First-principles data

KLaTe4 (space group No. 125) | PET-OMat-S (machine-learned potential) | E_form -1.02 eV atom⁻¹
TaFeIrZn (space group No. 216) | DFT-LDA | E_form -0.39 eV atom⁻¹
CuZn2F6 (space group No. 14) | r2SCAN meta-GGA | r.m.s. amplitude of vibration of copper parallel to the a axis at 298 K 0.082 angstrom | rms displacement u_rms of Cu along [010] at T = 298 K 0.116 angstrom | square root of the c-axis mean-square displacement (MSD) of Cu at 298 K 0.090 angstrom | r.m.s. amplitude of vibration of zinc parallel to the a axis at 298 K 0.088 angstrom | rms displacement u_rms of Zn along [010] at T = 298 K 0.106 angstrom | square root of the c-axis mean-square displacement (MSD) of Zn at 298 K 0.093 angstrom
Ba2ZnBi2 (space group No. 72), (110) surface plane, terminated by Ba over Bi, from the bulk band edges | r2SCAN+rVV10 | VBM depth below vacuum 2.57 eV